Simulation summary

| compound | method | energy from the start [eV] |
|---|---|---|
| Si: silicon with 2 Si removed, in charge state +1, structure b62cfa | PBEsol | -1.27 |